Computed values

crystal & space group & theory & remark & result \\
\hline
2H delafossite silver aluminium oxide & - & GGA-PBEsol & - & unit cell volume (8 atoms) 87.91 Å³; volume per atom 10.99 Å³ \\
BaCu$_{2}$O$_{4}$ & Fmmm & r²SCAN+U & - & unit cell volume (Z = 4) 438.5 Å³; volume per atom 15.66 Å³ \\
ordered Hf$_{0.25}$Zr$_{0.75}$O$_{2}$ & R$\bar{3}$m & MACE-MPA-0 (machine-learned potential) & - & unit cell volume (hexagonal axes, 36 atoms) 406.8 Å³ \\
RbV$_{3}$O$_{6}$ & P2$_{1}$/c & r²SCAN+U & - & conventional cell volume (Z = 2) 303.2 Å³ \\
AlO$_{2}$ & P$\bar{1}$ & r²SCAN+D3(BJ) & - & unit cell volume (6 atoms) 67.06 Å³ \\
NaBi$_{3}$ & Pm$\bar{3}$m & MACE-MPA-0 (machine-learned potential) & - & unit cell volume (4 atoms) 122.2 Å³ \\
AgCrMnO4 & Cmcm & PBE+U & - & cell volume 362.6 Å³; number of formula units Z 4 \\
stannite-type CuZn$_{2}$GaS$_{4}$ & - & r²SCAN & - & volume of the conventional unit cell 305.1 Å³; number of formula units Z 2 \\
ordered Mg$_{0.125}$Zn$_{0.875}$Se & I$\bar{4}$2m & r²SCAN & - & conventional cell volume 740.6 Å³; number of atoms in the cell 32; volume per atom 23.14 Å³ \\
HfTiGa2Sb2 & Imma & r²SCAN+SOC & - & cell volume 488.4 Å³; number of formula units Z 4; volume per atom 20.35 Å³ \\
C$_{2}$H$_{8}$CdCl$_{2}$N$_{4}$S$_{2}$ & Pmn2$_{1}$ & r²SCAN+rVV10 & - & cell volume 470.8 Å³; number of atoms in the cell 38 \\
BaPd$_{2}$InSn & P4/nmm & r²SCAN & - & unit cell volume 246.6 Å³; number of atoms in the cell 10; volume per atom 24.66 Å³ \\
TiIr$_{2}$RhAl$_{4}$ & R$\bar{3}$m & PET-OMat-S (machine-learned potential) & not the ground state & unit cell volume (hexagonal axes, Z = 3) 341.8 Å³; volume per atom 14.24 Å³ \\
LaLu$_{2}$AlO$_{6}$ & Pmn2$_{1}$ & SevenNet-0 (machine-learned potential) & - & volume of the unit cell 264.5 Å³; number of atoms in the cell 20 \\
In$_{3}$P$_{2}$As & P3m1 & r²SCAN+rVV10+SOC & - & cell volume V (6 atoms) 157.8 Å³; volume per atom 26.31 Å³ \\
tricalcium diarsenide (Ca$_{3}$As$_{2}$) & P$\bar{3}$m1 & r²SCAN & doubtful: it relaxed to a cell whose proportions differ from the given one's by over 8% & unit cell volume (Z = 1) 142.5 Å³ \\
YOs$_{2}$GeAs & I4mm & r²SCAN & - & conventional cell volume (Z = 2) 176.9 Å³; volume per atom 17.69 Å³ \\
Gd$_{14}$Sn$_{3}$As$_{12}$ & R3 & PBE+U & - & cell volume (hexagonal axes) 2205 Å³; number of atoms in the cell 87 \\
calcium thioaluminate (CaAl$_{2}$S$_{4}$) & I$\bar{4}$ & HSEsol & - & unit cell volume 313.0 Å³; number of atoms in the cell 14 \\
Co$_{3}$NiGeSi$_{3}$ & Pm & GGA-PBEsol & - & cell volume (8 atoms) 94.57 Å³ \\
Zn2Sc2S5 & P-3m1 & PBE+D3(BJ) & - & cell volume V 166.3 Å³; number of atoms in the cell 9 \\
ordered Ta$_{0.5}$Nb$_{0.5}$P & P$\bar{6}$m2 & GGA-PBE & - & unit cell volume (8 atoms) 127.8 Å³; volume per atom 15.97 Å³ \\
Cs$_{2}$Y$_{2}$Hg$_{2}$SeS$_{5}$ & Amm2 & MACE-MPA-0 (machine-learned potential) & - & cell volume 736.2 Å³; number of formula units Z 2; volume per atom 30.68 Å³ \\
Pr$_{7}$AuV$_{4}$O$_{16}$(AsO$_{4}$)$_{4}$ & I$\bar{4}$2m & r²SCAN & - & volume of the unit cell (Z = 2) 1375 Å³ \\
gallium monoselenide (GaSe) & Cmcm & rev-vdW-DF2 & - & cell volume V 400.1 Å³; number of formula units Z 8 \\
1T-palladium ditelluride & - & MACE-MPA-0 (machine-learned potential) & - & volume of the conventional unit cell (Z = 1) 76.23 Å³ \\
V2RhGa & P4/mmm & MS-PBEl & - & unit-cell volume (4 atoms) 54.01 Å³ \\
Ba$_{2}$SnMo$_{2}$N$_{4}$ & P4/mnc & r²SCAN & - & unit cell volume (36 atoms) 668.9 Å³ \\
K$_{3}$MoO$_{5}$ & I4/m & r²SCAN+rVV10 & - & unit-cell volume 680.0 Å³; number of formula units Z 4 \\
ordered Hg$_{0.5}$Zn$_{0.5}$S & R$\bar{3}$m & LDA & - & unit cell volume (hexagonal axes, 12 atoms) 211.3 Å³ \\
LiIn$_{3}$Se$_{4}$ & Pm$\bar{3}$m & r²SCAN & - & unit cell volume 186.1 Å³; number of atoms in the cell 8 \\
Sc$_{10}$FeRu & P$\bar{1}$ & PET-OMat-S (machine-learned potential) & - & cell volume 262.7 Å³; number of formula units Z 1; volume per atom 21.89 Å³ \\